According to r²SCAN, TiVPt6 [P4/mmm] has a shear modulus μ of 115 GPa, a modulus of elasticity in tension of 300 GPa, a ν of 0.30, a mass per unit volume of 17.6 g/cm³, a bulk modulus under hydrostatic loading of 253 GPa and a universal elastic anisotropy index of 0.35.